DFT results

## LuFe4Ge2 (space group P42/mnm)
r²SCAN + spin-orbit coupling results
magnetocrystalline anisotropy constant: -1.11 MJ/m³
MCA energy: -0.18 meV per magnetic atom
spin magnetisation: 1.10 T